Q: What does G0W0@r²SCAN give for rhombohedral BiMg2FeO6 in #146 (start: r²SCAN)?
A: The G₀W₀(r²SCAN) bandgap is 2.22 eV, the minimum direct quasiparticle gap within a single spin channel (G_0W_0, r²SCAN starting point) is 2.22 eV, the spin splitting of the conduction band edge (r2SCAN+G0W0) is 0.00 eV and the valence band edge spin splitting (G0W0 on r2SCAN) is 0.00 eV.